Task: estimate the r2SCAN+U result for SrV2(PO4)2·2H2O [C2/m, monoclinic].
Answer: quadrupole coupling size (V) 1.99 MHz, highest NQR line (V) 0.393 MHz, field gradient Vzz (P) 1.37 ×10²¹ V/m² and field gradient's asymmetry (P) 0.85

Task: estimate the DFT-r2SCAN result for BaYb2O4 [Pnma, orthorhombic].
Answer: formation energy -3.29 eV/atom

Q: What does DFT-HSE06 give for BaCaMnS3 [Pnma, orthorhombic]?
A: The calculated band gap is 2.68 eV.

Q: What does DFT-PBEsol give for ZrTiNSe [P-6m2, hexagonal]?
A: The formation energy is -1.58 eV/atom.

Task: estimate the DFT-r2SCAN result for Nb4Zn [Fmmm].
Answer: shear modulus 54.8 GPa, Young's modulus 148 GPa, Poisson ratio 0.35, density 8.39 g/cm³, hydrostatic bulk modulus 162 GPa and universal anisotropy index 0.19

Q: What does DFT-r2SCAN give for Y2RhSi2 [C2/m, monoclinic]?
A: The shear modulus is 71.9 GPa, the Young's modulus is 177 GPa, the Poisson ratio is 0.23, the density is 5.70 g/cm³, the hydrostatic bulk modulus is 109 GPa and the universal anisotropy index is 0.16.

Q: What does DFT-r2SCAN give for RhAu5Zn6 [Immm, orthorhombic]?
A: The permittivity at 633 nm (ε1) is -12 and the permittivity at 633 nm (ε2) is 9.5.

Task: estimate the r2SCAN+rVV10 with HSE06 band edges result for a RbI(110) [Fm-3m]/RhF3(01-12) [R-3c] heterostructure.
Answer: valence offset (film less substrate) 0.970 eV and conduction offset (film less substrate) 2.37 eV